Sc2FeAl4Si2 (#139) by PBEsol+DMFT -> γ 11.781 mJ/(mol K²)
Hf2CrCd (#123) by PBEsol+DMFT -> γ 8.880 mJ/(mol K²)
V3Mo3Ni2 (R32) by PBEsol+DMFT -> γ 40.648 mJ/(mol K²)
VW2Si3C6 (#156) by PBEsol+DMFT -> γ 10.49 mJ/(mol K²)
TiAl3-type VPd3, (001) in-plane biaxial strain of +1% by PBEsol+DMFT -> γ 16.668 mJ/(mol K²)
Ta2Cr3C2N3 (P3m1), on the lattice of Ta2Mo3C2N3 by PBEsol+DMFT -> γ 12.71 mJ/(mol K²)
CoAuInSb (#31) by PBEsol+DMFT -> γ 8.300 mJ/(mol K²)
Co4CuSe8 (#216) by PBEsol+DMFT -> γ 24.89 mJ/(mol K²)
Pd3Al (#221), with the lattice vectors of Pd3Sn by PBEsol+DMFT -> γ 6.488 mJ/(mol K²)
Co3Ag2Ni3 (#156) by PBEsol+DMFT -> γ 110.64 mJ/(mol K²)
ordered V3Ge0.5Si0.5 (#200) by PBEsol+DMFT -> γ 22.404 mJ/(mol K²)
Ti6Ga2C (Fm-3m), (111) surface, 4.7 Å film by PBEsol+DMFT -> γ 56.430 mJ/(mol K²)
pyrite-type nickel disulfide (NiS2) by PBEsol+DMFT -> γ 7.563 mJ/(mol K²)
LiVPtZn (#216) by PBEsol+DMFT -> γ 0.356 mJ/(mol K²)
CoPt (#2) by PBEsol+DMFT -> γ 35.56 mJ/(mol K²)
L12 NbRu3, ε_[110] = +1.2%, uniaxial by PBEsol+DMFT -> γ 12.812 mJ/(mol K²)
Ti3In (I4/mmm) by PBEsol+DMFT -> γ 10.156 mJ/(mol K²)
FeIr2Zn (#123), (001) in-plane biaxial strain of +3%, no out-of-plane cell relaxation by PBEsol+DMFT -> γ 38.668 mJ/(mol K²)
Ru2Ni3Ag (#123), with the lattice vectors of Fe2Ni3Ag by PBEsol+DMFT -> γ 21.198 mJ/(mol K²)
Nb10FeCo (#139) by PBEsol+DMFT -> γ 36.11 mJ/(mol K²)
Hf3NbCN2 (#107) by PBEsol+DMFT -> γ 5.796 mJ/(mol K²)
Fe5SbAs3 (#44), +4.5% [001]/[100] shear strain by PBEsol+DMFT -> γ 93.06 mJ/(mol K²)
Zn2Co (#12) by PBEsol+DMFT -> γ 4.266 mJ/(mol K²)
Mg4Rh8AlSi3 (#221) by PBEsol+DMFT -> γ 6.70 mJ/(mol K²)
NbAg2 (#191) by PBEsol+DMFT -> γ 2.220 mJ/(mol K²)
(111) La2NiGa6 surface (#225), film thickness 5.1 Å by PBEsol+DMFT -> γ 23.166 mJ/(mol K²)
Ni2Al3 (#139) by PBEsol+DMFT -> γ 2.985 mJ/(mol K²)
Ni2CuTe4S2 (#8) by PBEsol+DMFT -> γ 12.438 mJ/(mol K²)
Nb3MoS5Se3 (#156) by PBEsol+DMFT -> γ 23.74 mJ/(mol K²)
hcp cobalt (Co) (#194), ε_[1-100] = +2%, uniaxial by PBEsol+DMFT -> γ 13.20 mJ/(mol K²); vs measured: unstrained Co (hex, P63/mmc): Sommerfeld coefficient 4.7 mJ/(mol K²)
Ni3Ge (Fm-3m) by PBEsol+DMFT -> γ 8.432 mJ/(mol K²)
Ti2MoNbC4 (#99) by PBEsol+DMFT -> γ 7.856 mJ/(mol K²)